P4/mmm BaNb7O9(001) on P-3m1 Ta2C(01-11); r2SCAN+rVV10; work of separation 2.09 J/m²; shortest distance across 2.11 Å; contact potential -1.59 eV
CoSn2(101) [I4/mcm] on CaSb2O6(10-12) [P-31m]; r2SCAN+rVV10 (remark: this method failed a lab check: work of separation); work of separation 1.11 J/m²
HfIr3(110) [Pm-3m] on Bi2MgO6(110) [P4_2/mnm]; r2SCAN+rVV10 (remark: this method failed a lab check: work of separation); work of separation 5.00 J/m²
R-3c Cr2O3(01-12) on I-42d CuInSe2(101); r2SCAN+rVV10; work of separation 0.672 J/m²; shortest distance across 2.14 Å; interface dipole -0.449 eV
AgLaOS(102) [P4/nmm] on CuAlTe2(001) [I-42d]; r2SCAN+rVV10; work of separation 0.280 J/m²; interface dipole -0.0319 eV
Ba2OTe(001) [P4/nmm] on SrZn2P2(0001) [P-3m1]; r2SCAN+rVV10; work of separation 0.563 J/m²; shortest distance across 2.81 Å; interface dipole -1.45 eV
P42/mnm MgF2(100) on Pm-3m Mg3NF3(100); r2SCAN+rVV10; work of separation 0.85 J/m²; shortest distance across 1.95 Å; interface dipole 1.92 eV
Pm-3m HfIr3(100) on I4/mmm Mn3Ga(001); r2SCAN+rVV10; work of separation 6.15 J/m²; shortest distance across 2.61 Å; contact potential 0.93 eV
TmIn3(100) [Pm-3m] on ZnO2H2(101) [P2_12_12_1]; r2SCAN+rVV10 (remark: this method failed a lab check: work of separation); work of separation 1.15 J/m²
PtS(100) [P4_2/mmc] on Sr2PdO3(001) [Immm]; r2SCAN+rVV10; work of separation 1.41 J/m²; shortest distance across 1.93 Å; interface dipole 1.76 eV
Pnma SrNbO3(010) on Cmce Ga(111); r2SCAN+rVV10; work of separation 1.29 J/m²; shortest distance across 3.13 Å; contact potential -2.01 eV
Sr2TiO4(001) [I4/mmm] on TmOI(001) [P4/nmm]; r2SCAN+rVV10; work of separation 0.30 J/m²; shortest distance across 3.62 Å; interface dipole 0.11 eV
SrS(100) [Fm-3m] on BaHfN2(001) [P4/nmm], lattice match 2; r2SCAN+rVV10; work of separation 0.394 J/m²; shortest distance across 2.88 Å; interface dipole 0.367 eV
Pbca PdS2(001) on P42/nmc ZrO2(001); r2SCAN+rVV10; work of separation 0.34 J/m²; shortest distance across 2.87 Å; interface dipole -0.21 eV
Sb2Te(0001) [P-3m1] on WC(10-11) [P-6m2]; r2SCAN+rVV10; work of separation 1.93 J/m²; shortest distance across 2.64 Å; contact potential 0.235 eV
Sn(101) [I4_1/amd] on Ti2GaN(10-10) [P6_3/mmc]; r2SCAN+rVV10; work of separation 1.52 J/m²; shortest distance across 2.50 Å; contact potential 0.0979 eV
Dy2O3(110) [Ia-3] on SnTe(110) [Fm-3m]; r2SCAN+rVV10; work of separation 0.82 J/m²; shortest distance across 2.09 Å; interface dipole -1.97 eV
Zr(0001) [P6_3/mmc] on AlInN2(010) [Pmc2_1] [wurtzite (10-10)]; r2SCAN+rVV10 (remark: this method failed a lab check: work of separation); work of separation 4.03 J/m²
InGaO3(0001) [P6_3/mmc] on FeP2(001) [Pnnm]; r2SCAN+rVV10; work of separation 1.51 J/m²; shortest distance across 1.58 Å; interface dipole -0.0823 eV
V3B2(100) [P4/mbm] on Bi2Te3(0001) [R-3m]; r2SCAN+rVV10 (remark: this method failed a lab check: work of separation); work of separation 2.01 J/m²
CuAl2(110) [I4/mcm] on ScAlN2(010) [Pmc2_1] [wurtzite (10-10)]; r2SCAN+rVV10 (remark: this method failed a lab check: work of separation); work of separation 2.25 J/m²
TaIr3(100) [Pm-3m] on Bi(0001) [R-3m]; r2SCAN+rVV10; work of separation 2.69 J/m²; shortest distance across 2.71 Å; contact potential 0.87 eV
bilayer AsI3; r2SCAN+rVV10; work of separation 0.207 J/m²; shear stiffness 11.7 GPa/nm; gap between the layers' outermost nuclei 3.403 Å
Si(100) [Fd-3m] on CaO(100) [Fm-3m]; r2SCAN+rVV10; work of separation 0.843 J/m²; shortest distance across 1.69 Å; interface dipole 2.66 eV